Simulation summary

orthorhombic Cd3HgSTe3 (Amm2, #38) was studied in DFT (PBEsol), where its unit cell volume equals 508.3 Å³ and its number of formula units Z equals 2.

Within SevenNet-l3i5 (machine-learned potential), trigonal Nb2TaN3 (P-3m1, #164) is found to have a unit cell volume of 65.61 Å³ and a number of atoms in the cell of 6.

Within r2SCAN meta-GGA, Pb2LiCuS2F2 (P-4m2) is found to have a unit cell volume (8 atoms) of 137.8 Å³.

RbFe2P2 (I4/mmm) was studied in r2SCAN meta-GGA, where its cell volume V (Z = 2) equals 207.4 Å³ and its volume per atom equals 20.74 Å³.

CoCl2 (P42/nmc) was studied in r2SCAN meta-GGA, where its unit-cell volume (Z = 2) equals 147.1 Å³ and its volume per atom equals 24.52 Å³.

Within r2SCAN meta-GGA, Cs2YbCl4 (I4/mmm) is found to have a cell volume of 501.0 Å³ and a number of atoms in the cell of 14.

monoclinic Ti2ZrO6 (Cm, #8) was studied in r2SCAN meta-GGA, where its unit cell volume (Z = 2) equals 208.1 Å³ and its volume per atom equals 11.56 Å³.

Within r2SCAN meta-GGA, rhombohedral Ni4Pd2Co (R3m, #160) is found to have a unit cell volume (hexagonal axes) of 254.1 Å³, a number of formula units Z of 3 and a volume per atom of 12.10 Å³.

tetragonal Nb5TaTiN7 (I4mm, #107) was studied in PW91, where its volume of the unit cell equals 300.5 Å³ and its number of formula units Z equals 2.

Within r2SCAN meta-GGA, orthorhombic Na2HfO3 (sodium hafnate) (Pnma, #62) is found to have a cell volume (24 atoms) of 333.1 Å³ and a volume per atom of 13.88 Å³.

rhombohedral Ge4SSe2Te (R3m, #160) was studied in HSE06 hybrid DFT, where its unit-cell volume (hexagonal axes, 24 atoms) equals 569.6 Å³.

monoclinic GaO2H2Cl (C2/m, #12) was studied in r2SCAN meta-GGA, where its conventional cell volume (24 atoms) equals 286.1 Å³.

monoclinic SnPb3AuKRbCs (Pc, #7) was studied in r2SCAN+rVV10, where its unit cell volume equals 624.3 Å³, its number of atoms in the cell equals 16 and its volume per atom equals 39.02 Å³.

orthorhombic ZrHfS (Imm2, #44) was studied in r2SCAN meta-GGA, where its conventional cell volume equals 476.0 Å³, its number of formula units Z equals 8 and its volume per atom equals 19.83 Å³.

Within r2SCAN meta-GGA, monoclinic Cd2ZnMg3Cl6 (C2/m, #12) (remark: doubtful: it relaxed to a cell whose proportions differ from the given one's by over 8%) is found to have a volume of the unit cell of 647.8 Å³ and a number of formula units Z of 2.

Within GFN1-xTB (tight binding), rhombohedral Ga5In2N7 (R3m, #160) is found to have a unit cell volume (hexagonal axes) of 586.3 Å³ and a number of formula units Z of 3.

Within SevenNet-0+D3(BJ) (machine-learned potential), rhombohedral ZnSb2Te (R3m, #160) is found to have a unit cell volume (hexagonal axes) of 373.6 Å³ and a number of atoms in the cell of 12.

Within vdW-DF, orthorhombic Nb3P4 (Immm, #71) is found to have a unit-cell volume (Z = 2) of 232.0 Å³.

Within PET-MAD-S 1.6 (machine-learned potential), rhombohedral In7P3As3Sb (R3m, #160) is found to have a volume of the unit cell (hexagonal axes) of 1179 Å³ and a number of atoms in the cell of 42.

orthorhombic AlGaPSb (Pmm2, #25) was studied in PET-OMAD-S (machine-learned potential), where its volume of the unit cell equals 96.94 Å³ and its number of atoms in the cell equals 4.

Within SevenNet-0 (machine-learned potential), orthorhombic Fe2AgSbTe4 (Aem2, #39) is found to have a cell volume of 1002 Å³, a number of formula units Z of 4 and a volume per atom of 31.33 Å³.

orthorhombic Co3Fe2Ca2C4 (Fmmm, #69) was studied in r2SCAN meta-GGA, where its unit cell volume (Z = 4) equals 464.2 Å³ and its volume per atom equals 10.55 Å³.

Within DFT (PBEsol), MnRhNiZn (Pmmm) is found to have a unit cell volume of 49.97 Å³ and a number of formula units Z of 1.

cubic PtTi3O (Pm-3m, #221) was studied in AM05 (remark: doubtful), where its conventional cell volume equals 66.13 Å³ and its number of formula units Z equals 1.

Within DFT (PBE), Al4Ga2PNAs4 (C222) is found to have a volume of the unit cell of 487.6 Å³ and a number of formula units Z of 2.

Within r2SCAN meta-GGA, NaUO3 (Pm-3m) is found to have a unit cell volume of 77.76 Å³ and a number of atoms in the cell of 5.

Within r2SCAN meta-GGA, tetragonal In5Ti4Hf (P4/mmm, #123) is found to have a conventional cell volume of 196.7 Å³ and a number of atoms in the cell of 10.

MgZrPdZn (F-43m) was studied in PET-OMat-S (machine-learned potential), where its volume of the unit cell (16 atoms) equals 281.7 Å³.

InGa2P2As (Imm2) was studied in SOGGA, where its cell volume equals 268.3 Å³ and its number of atoms in the cell equals 12.

tetragonal Sn4Mn8LaCa3K4Sb4 (P4mm, #99) was studied in r2SCAN meta-GGA, where its cell volume V equals 659.5 Å³ and its number of formula units Z equals 1.

monoclinic Sn3O4 (tritin tetroxide) (P21/c, #14) was studied in r2SCAN+rVV10, where its volume of the conventional unit cell (Z = 2) equals 226.1 Å³.

Within SevenNet-l3i5 (machine-learned potential), monoclinic GaScO3 (C2/m, #12) is found to have a cell volume V of 243.2 Å³ and a number of formula units Z of 4.